Computed values

crystal, symmetry, case, method, remark, result
Ca3 Mn1 N3, Cmcm, at 300 K, r2SCAN meta-GGA, -, cutoff frequency for 50% of the phonon heat transport in 100 nm grains 116 1/cm; cutoff frequency for 90% of the phonon heat transport in 100 nm grains 239 1/cm
C2 Ni1 Sr1, Amm2, -, HSE06 hybrid DFT, -, theoretical VBM–CBM gap 0.61 eV
Ag2CuCoO4, P2/m, -, r²SCAN+U, -, DOS effective mass md* of the conduction band 0.80 m0; effective density of states at the conduction band edge at 300 K 1.8e+19 cm^-3; gap to the next-higher conduction band in the same spin channel 0.97 eV; hole effective mass 1.2 m0; hole DOS mass mdh 2.1 m0; effective density of states for holes at T = 300 K 7.7e+19 cm^-3
K1 Na1 Nb1 Nd1 O5, P4/nmm, -, r2SCAN meta-GGA, -, electron Fröhlich parameter αe 3.50; polaron binding energy E_pol (electron) 189 meV; electron polaron mass 1.9 m0; hole polaron coupling constant (Froehlich alpha) 6.11; ⟨ħω_LO⟩ 52 meV
P2 Sc1 Sr2, Ibam, -, r²SCAN+rVV10, -, "plasma energy ħω_p 1.22 eV; r.m.s. Fermi speed 2.37 ×10⁵ m/s; ρλ 89.2 ×10⁻¹⁶ Ω m²; plasma frequency along the direction where it is lowest 0.54 eV; ωp,max 1.47 eV; ρλ along the most favorable axis 50.8 ×10⁻¹⁶ Ω m²"
Ag1 Ca2 N1, Cmcm, -, r2SCAN meta-GGA, -, theoretical energy separation between the highest filled and lowest empty states 0.000 eV
Lu6 O12 W1, R-3, at 300 K, r2SCAN meta-GGA, -, lattice thermal conductivity 4.0 W m⁻¹ K⁻¹; isotopically pure lattice thermal conductivity 4.0 W m⁻¹ K⁻¹; κ_lat (grain size 100 nm) 2.7 W m⁻¹ K⁻¹; thermal diffusivity α (lattice only) 1.6 mm²/s; volumetric specific heat at constant volume 2.56 MJ/(m³ K); heat-capacity-weighted anharmonic phonon linewidth as a percentage of frequency 2.5
C19H17ClO, P2_1, -, r²SCAN+rVV10, -, per-atom electron population of the occupied C(2p) states 2.8; occupied C 2p band center relative to the valence band maximum -4.87 eV; per-atom electron population of the occupied H(1s) states 0.7; occupied H 1s band center relative to the valence band maximum -5.78 eV; per-atom electron population of the occupied O(2p) states 4.2; occupied O 2p band center relative to the valence band maximum -4.73 eV
platinum pernitride (PtN2), Pa-3, -, HSE06 hybrid DFT, -, clamped-ion dielectric permittivity ε(∞) 14.6; index of refraction (n) 3.82; birefringence 0.000; optical reflectivity at photon energies below Eg 0.343; electronic polarizability 5.48 Å³ per formula unit
stack of two NbNiTe5 monolayers, -, -, r²SCAN+rVV10, this method failed a lab check: work of separation, interfacial work of separation 0.359 J/m²
Hf1 Mn2 Ta1, P4/mmm, "(110) surface plane, 8.7 Å film", PBEsol+DMFT, -, largest lasting magnetic moment of any d shell in the paramagnetic regime 1.245 μ_B; maximum instantaneous local moment of a d shell 2.307 μ_B; quasiparticle mass enhancement 1.885
Cd1 Hg1 Se4 Zn2, I-42m, -, LAK, -, hole effective mass mh* harmonically averaged over directions 0.248 m0